formula  space group  functional  unscreened Drude plasma energy [eV]  minimum unscreened plasma energy over polarizations [eV]  lowest plasmon excitation energy [eV]  −ε′/ε″ (633 nm)  solar absorptance at zero transmittance [%]  visible light transmission (VLT) through a 10 nm film [%]
BaCu3Ge2  C2/m  DFT-r2SCAN  4.12  2.34  12.24  0.15  44  32
Au4Ga2Bi3  C2/m  DFT-r2SCAN  5.84  5.50  11.07  0.71  24  15